crystal, symmetry, theory, remark, result
orthorhombic MnNiP, #62, r²SCAN, -, unit cell volume (Z = 4) 142.9 Å³
rhombohedral HfTaV2O6, #146, MACE-MPA-0 (machine-learned potential), not the ground state, unit cell volume (hexagonal axes) 357.8 Å³; number of atoms in the cell 30; volume per atom 11.93 Å³
HfV3Nb2N6, P3m1, GGA-PBEsol, -, unit cell volume (Z = 1) 115.6 Å³
BaMgF2, R-3m, DFT-LDA, -, "unit cell volume (hexagonal axes, Z = 3) 268.0 Å³; volume per atom 22.34 Å³"
monoclinic C4H6NO5Rh, #14, r2SCAN+rVV10, -, unit cell volume 683.4 Å³; number of atoms in the cell 68
HgZnTeSe, R3m, r2SCAN+rVV10, -, unit cell volume (hexagonal axes) 340.9 Å³; number of formula units Z 3
tetragonal Pd4AgAu5, #123, r²SCAN, -, unit cell volume (10 atoms) 165.3 Å³
tetragonal LiCmTiO4, #129, r²SCAN, -, unit cell volume 166.0 Å³; number of atoms in the cell 14; volume per atom 11.86 Å³
orthorhombic ordered Hg0.25Zn0.75S0.25Te0.75, #38, SevenNet-0 (machine-learned potential), -, unit cell volume 463.3 Å³; number of atoms in the cell 16; volume per atom 28.96 Å³
hexagonal Hf5CoSn3, #193, GGA-PBE, -, unit cell volume (18 atoms) 375.4 Å³
rhombohedral ordered In1.5Al0.5O3, #146, SevenNet-0 (machine-learned potential), -, "unit cell volume (hexagonal axes, 30 atoms) 360.4 Å³; volume per atom 12.01 Å³"
hexagonal TaNb2N3, #187, PET-OMAD-S (machine-learned potential), -, unit cell volume (6 atoms) 63.96 Å³
Na2LaSbS4, Imma, r²SCAN, -, unit cell volume 774.7 Å³; number of formula units Z 4
hexagonal CoNb3Se6, #182, r²SCAN, -, unit cell volume 399.6 Å³; number of atoms in the cell 20
rhombohedral ZnGeN2 (zinc germanium dinitride), #160, SevenNet-l3i5+D3(BJ) (machine-learned potential), -, "unit cell volume (hexagonal axes, Z = 3) 139.8 Å³"
orthorhombic WMoCo6, #25, r²SCAN, -, unit cell volume 93.04 Å³; number of formula units Z 1
monoclinic TlCdZnCl5, #15, r2SCAN+rVV10, -, unit cell volume (Z = 4) 856.3 Å³
trigonal PbGeTeO6, #149, r2SCAN+rVV10, -, unit cell volume 122.0 Å³; number of formula units Z 1
monoclinic SbP3N4, #8, PET-OMat-S (machine-learned potential), -, unit cell volume 256.9 Å³; number of formula units Z 2
tetragonal RbLiMgSe2, #119, r²SCAN, -, unit cell volume 262.1 Å³; number of atoms in the cell 10; volume per atom 26.21 Å³
orthorhombic TaNb5P6, #25, PET-OMAD-S (machine-learned potential), -, unit cell volume (Z = 1) 186.2 Å³
HfTaNb2C4, Cmmm, GGA-PBE, -, unit cell volume 184.5 Å³; number of formula units Z 2; volume per atom 11.53 Å³
monoclinic BaBiO3, C2/m, GGA-PBE, -, unit cell volume (Z = 4) 341.4 Å³
tetragonal CaIn4Pb5, #123, r²SCAN, -, unit cell volume (20 atoms) 570.8 Å³